Calculated properties

[r²SCAN] MgAl₂GeN₄ (Pmn2₁): density-of-states mass of the electrons = 0.29 mₑ, density-of-states mass of the holes = 1.89 mₑ, electrons' least distance to the next band, among the states near their edge = 1.88 eV, electron mass in the lightest direction = 0.29 mₑ, electron mass in the heaviest direction = 0.31 mₑ, distance from the electrons' edge to the other spin's = 0.00 eV
[r2SCAN+rVV10, without spin-orbit coupling, at 300 K] TlYTe4 (P4/nbm): density-of-states mass of the electrons = 1.09 mₑ, density-of-states mass of the holes = 1.05 mₑ
[r2SCAN+rVV10, without spin-orbit coupling, at 300 K] B1 LiH: density-of-states mass of the electrons = 1.04 mₑ, density-of-states mass of the holes = 2.96 mₑ